{"compound": "RbNaBr2", "space_group": "P4/mmm, tetragonal", "method": "WC", "remark": "doubtful: it includes the strain energy of another functional's geometry", "energy of mixing from NaBr and RbBr in the Fm-3m structure [meV/atom]": 71.56}